Calculations on KNaAg2Se2 in P-3m1 with r2SCAN+rVV10 yield an energy above hull (E$_{hull}$) of 23 meV per atom, an E$_{coh}$ of 3.05 eV/atom and a density ρ of 5.08 g/cc.
Calculations on Fe$_2$TeSe in P4mm, tetragonal with r2SCAN+rVV10 yield an energy above hull (E$_{hull}$) of 0.0 meV per atom, an E$_{coh}$ of 4.01 eV/atom, a density ρ of 5.80 g/cc and a ΔH$_f$ (incl. SOC) of -0.240 eV/atom.